Task: estimate the r²SCAN+rVV10, against HSE06's band edges result for Cl(Se) in SiSeS in P2₁/c.
Answer: donor ionization energy 1.73 eV, E_A − E_V 1.97 eV and min(E_T − E_V, E_C − E_T) for the deepest defect level 1.73 eV

Task: estimate the r²SCAN, against HSE06's band edges result for interstitial Ag in Ca2BiScO6 in P21/c.
Answer: donor ionization energy 0.86 eV, min(E_T − E_V, E_C − E_T) for the deepest defect level 1.68 eV and E_A − E_V 2.87 eV